* Ag2HgSiS4 (I-42m): r²SCAN isochoric heat capacity (50 K) 72.0 J/(mol K), isochoric heat capacity (100 K) 116.0 J/(mol K), isochoric heat capacity (200 K) 161.6 J/(mol K), isochoric heat capacity (298 K) 179.2 J/(mol K), isochoric heat capacity (600 K) 193.6 J/(mol K), isochoric heat capacity (1000 K) 197.6 J/(mol K)
* LiNiPO4 (Cmcm): r2SCAN+U isochoric heat capacity (50 K) 9.8 J/(mol K), isochoric heat capacity (100 K) 39.9 J/(mol K), isochoric heat capacity (200 K) 88.2 J/(mol K), isochoric heat capacity (298 K) 116.2 J/(mol K), isochoric heat capacity (600 K) 152.6 J/(mol K), isochoric heat capacity (1000 K) 165.9 J/(mol K)